## FeAlTiO$_5$ (space group Cmc2$_1$)
r2SCAN+U results
bulk modulus: 201 GPa

## IrNb$_3$(PO$_4$)$_6$ (space group R3)
r²SCAN results
bulk modulus: 62 GPa